Simulation summary

Compound; Symmetry; Theory; Result
Tl2LiIrCl6; I4/m; HSE12s; "unit cell volume 484.1 Å³; number of formula units Z 2"
Rb₂TeO₄; I4̄2m; SevenNet-0+D3(BJ) (machine-learned potential); "unit cell volume 409.8 Å³; number of formula units Z 2; volume per atom 29.27 Å³"
N-Nb₂O₅; C2/m; rev-vdW-DF2; "unit cell volume 1596 Å³; number of formula units Z 16"
MgAl2Te4; P-42m; r²SCAN+rVV10; volume of the conventional unit cell (7 atoms) 224.3 Å³
intermetallic NiAg₃; P4/mmm; DFT (PBEsol); volume of the unit cell (4 atoms) 60.06 Å³
lithium yttrium indium sulfide (Li₂YInS₄); P2/m; DFT (r2SCAN); unit cell volume (Z = 1) 157.0 Å³
niobium tungsten ruthenium carbide (Nb₂W₂RuC₅); P3m1; OFR2; "conventional cell volume (10 atoms) 107.0 Å³; volume per atom 10.70 Å³"
sodium vanadium fluoride (NaV₂F₇); Imma; r²SCAN+U+rVV10; "cell volume 566.4 Å³; number of formula units Z 4"
intermetallic HfZn₂; P3̄m1; r²SCAN+SOC; "unit cell volume 98.20 Å³; number of formula units Z 2; volume per atom 16.37 Å³"
Zr3Pd2NiAl3; P-62m; MS0; "volume of the unit cell 152.8 Å³; number of atoms in the cell 9"
rock-salt KH; -; rSCAN; conventional cell volume (Z = 4) 176.2 Å³
In₆PSb₅; Pmm2; DFT (r2SCAN); "cell volume 401.8 Å³; number of formula units Z 1"
potassium lithium gallium nitride (K₂LiGaN₂); Ibam; DFT (r2SCAN); "conventional cell volume (Z = 4) 358.1 Å³; volume per atom 14.92 Å³"
intermetallic Mn₂Fe₃CoNi₄; P4mm; MACE-MPA-0 (machine-learned potential); unit cell volume (Z = 1) 114.7 Å³
CuCo2InS4; I-42m; DFT (r2SCAN); "volume of the conventional unit cell 311.8 Å³; number of atoms in the cell 16"
scandium gallium germanide (Sc₃GaGe); Pm3̄m; DFT (r2SCAN); unit cell volume (Z = 1) 125.0 Å³
lanthanum bismuth sulfide (La₃BiS₆); P2₁/m; DFT (r2SCAN); unit cell volume (20 atoms) 498.0 Å³
MoP₂O₈; C2; r²SCAN+U; "unit-cell volume 277.6 Å³; number of atoms in the cell 22"
elpasolite Cs₂AgSbCl₆; -; DFT (r2SCAN); "conventional cell volume 1223 Å³; number of atoms in the cell 40; volume per atom 30.58 Å³"
Y2PdPb; P21/m; DFT (PBEsol); "conventional cell volume 199.2 Å³; number of atoms in the cell 8"
Hf3Ta5N8; Amm2; r²SCAN+SOC; unit-cell volume (32 atoms) 349.5 Å³
SrRuAl11; C2/m; DFT (r2SCAN); "unit-cell volume 448.0 Å³; number of formula units Z 2; volume per atom 17.23 Å³"
rubidium strontium protactinium selenide (Rb₂SrPaSe₄); P2/m; r²SCAN+rVV10; "unit cell volume 263.1 Å³; number of formula units Z 1"
Rn; P6₃/mmc; rVV10; "cell volume (2 atoms) 118.1 Å³; volume per atom 59.06 Å³"
Ba₃AsO; Cmcm; r²SCAN+rVV10; "cell volume (20 atoms) 608.4 Å³; volume per atom 30.42 Å³"
cesium potassium nickel fluoride (Cs₂KNiF₆); Fm3̄m; DFT (PBEsol); "volume of the conventional unit cell (Z = 4) 696.7 Å³; volume per atom 17.42 Å³"
intermetallic AgIn₃Bi₂; Cmcm; r²SCAN+rVV10; "conventional cell volume 650.2 Å³; number of atoms in the cell 24; volume per atom 27.09 Å³"
Na2SnSe3; P21/c; DFT (r2SCAN); "cell volume (Z = 4) 681.6 Å³; volume per atom 28.40 Å³"
calcium cadmium tin sulfide (CaCdSn₆S₈); P4̄2m; MACE-MPA-0 (machine-learned potential); "unit-cell volume 520.5 Å³; number of atoms in the cell 16; volume per atom 32.53 Å³"
silver calcium germanide (Ag₂CaGe); Fm3̄m; HSEsol; cell volume V (Z = 4) 308.3 Å³
Cr2Co; Fd-3m; DFT (PBEsol); "volume of the conventional unit cell 265.9 Å³; number of atoms in the cell 24"
intermetallic NbZn; P4/nmm; mBEEF; cell volume (4 atoms) 66.23 Å³